When Al4AuRhY2 (Amm2) is calculated with DFT-r2SCAN, the elastic modulus c44 is 49.3 GPa, the elastic modulus c55 is 60.2 GPa and the elastic modulus c66 is 93.2 GPa.
When Sr2Pd3AuZn4 (P-4m2) is calculated with DFT-r2SCAN, the elastic modulus c11 is 113 GPa, the elastic modulus c12 is 43.0 GPa, the elastic modulus c13 is 76.2 GPa, the elastic modulus c33 is 107 GPa, the elastic modulus c44 is 26.0 GPa and the elastic modulus c66 is 7.5 GPa.
When Bi2RhLa (P4/nmm) is calculated with r2SCAN+rVV10, the elastic modulus c11 is 117 GPa, the elastic modulus c12 is 58.9 GPa, the elastic modulus c13 is 47.1 GPa, the elastic modulus c33 is 95.9 GPa, the elastic modulus c44 is 32.5 GPa and the elastic modulus c66 is 47.8 GPa.
We ran DFT-r2SCAN on Fe8Mn3Si5 (Pm-3m) and found that its elastic modulus c11 is 382 GPa, its elastic modulus c12 is 163 GPa and its elastic modulus c44 is 185 GPa.